Simulation summary

At the PBE+D4 level, AlBN2 (space group Amm2) shows a cell volume V (Z = 6) of 267.0 Å³.
At the HSE level, Pb3ZnSTe2Se (space group Pm) shows a volume of the conventional unit cell (Z = 1) of 251.4 Å³ and a volume per atom of 31.43 Å³.
According to r2SCAN+U, SrV2O6 (space group Pnma) has a volume of the unit cell of 449.6 Å³ and a number of atoms in the cell of 36.
According to r2SCANh, ordered AgGa0.875Al0.125O2 (space group P1) has a unit cell volume (32 atoms) of 430.1 Å³.
According to HSE, PbAu2Cl4 (space group P-1) has a unit cell volume of 216.3 Å³ and a number of atoms in the cell of 7.
According to optB88-vdW, CsRb2PO4 (space group I-42m) has a conventional cell volume (16 atoms) of 327.1 Å³.
According to AM05, Nb6BiSb (space group Pm-3) has a volume of the conventional unit cell of 145.8 Å³ and a number of formula units Z of 1.
At the GGA-PBE level, altaite (PbTe) shows a conventional cell volume (Z = 4) of 283.3 Å³ and a volume per atom of 35.41 Å³.
At the r²SCAN level, MnAl4C2 (space group C2/m) shows a unit cell volume of 395.1 Å³ and a number of formula units Z of 4.
At the HSE level, LaAgPt2Al2 (space group Cccm) shows a unit cell volume of 452.1 Å³ and a number of atoms in the cell of 24.
At the GGA-PBEsol level, Ge3SiO8 (space group R-3) shows a unit cell volume (hexagonal axes) of 302.5 Å³ and a number of formula units Z of 3.
At the LDA level, NaBeN (space group P63/mmc) shows a volume of the unit cell (6 atoms) of 57.58 Å³.